DFT results

PET-OMat-S (machine-learned potential) run on SrRh2Si2 [I4/mmm] finished: conventional cell volume = 182.4 Å³, number of atoms in the cell = 10
LDA run on HfRuCoGa [F-43m] finished: conventional cell volume (Z = 4) = 218.9 Å³